DFT results

1. ScCuBaTe3 [Cmcm, orthorhombic], wavelength: 405, thickness: 500, diameter: 20, bias: 1.2, gap: HSE06, bands: semilocal: AMSET (on r²SCAN's bands) mobility of electrons in the photodiode 27.6 cm²/(V s), mobility of holes in the photodiode 71.0 cm²/(V s)